Computed values

B2 HoHg (110)/B1 MgO (100), coincidence cell 2 / r²SCAN+rVV10 / d<sub>min</sub> (film–substrate) 2.31 Å